Computed values

formula	space group	functional	result
Na$_{2}$InBO$_{4}$	#82	PBEsol+D3	conventional cell volume 187.4 Å³; number of atoms in the cell 16; volume per atom 11.71 Å³
TaMoC$_{2}$	#166	RPBE	conventional cell volume (hexagonal axes, Z = 3) 131.5 Å³
ordered Mg$_{0.5}$Zn$_{0.5}$O	#160	DFT (PBE)	conventional cell volume (hexagonal axes) 295.1 Å³; number of atoms in the cell 24; volume per atom 12.30 Å³
CoRuPd2Si2	P-4m2	DFT (PBEsol)	conventional cell volume 80.01 Å³; number of atoms in the cell 6
C$_{14}$H$_{20}$CuN$_{10}$O$_{8}$	#2	r2SCAN+rVV10	conventional cell volume (Z = 1) 483.4 Å³
SnMo$_{2}$S$_{4}$Te$_{2}$	#156	rev-vdW-DF2	conventional cell volume (Z = 1) 201.1 Å³
Bi2Sb2STe5	R3m	PET-OMat-S+D3(BJ) (machine-learned potential)	conventional cell volume (hexagonal axes) 942.7 Å³; number of formula units Z 3
ordered TaRhGa$_{0.5}$Al$_{0.5}$	#187	MACE-MPA-0 (machine-learned potential)	conventional cell volume 92.65 Å³; number of atoms in the cell 6
PbZn4Se5	I-4m2	HSE06 hybrid DFT	conventional cell volume (20 atoms) 517.2 Å³
Ta$_{3}$OsSi$_{3}$	#63	r2SCAN meta-GGA	conventional cell volume 420.8 Å³; number of atoms in the cell 28
Ba$_{2}$Sr$_{6}$In	#6	r2SCAN meta-GGA	conventional cell volume 497.1 Å³; number of atoms in the cell 9; volume per atom 55.23 Å³
K2Na2HgAs2	R-3m	PET-OMAD-S (machine-learned potential)	conventional cell volume (hexagonal axes) 689.1 Å³; number of formula units Z 3
Yb$_{6}$RuO$_{12}$	#148	r2SCAN meta-GGA	conventional cell volume (hexagonal axes, 57 atoms) 721.1 Å³
half-Heusler ScNiSb	F-43m	DFT (PBE)	conventional cell volume 229.2 Å³; number of formula units Z 4
La$_{2}$ZnSnS$_{5}$	#36	r2SCAN meta-GGA	conventional cell volume 834.1 Å³; number of formula units Z 4; volume per atom 23.17 Å³
SiIrGe	P63/mmc	DFT (PBEsol)	conventional cell volume 88.40 Å³; number of formula units Z 2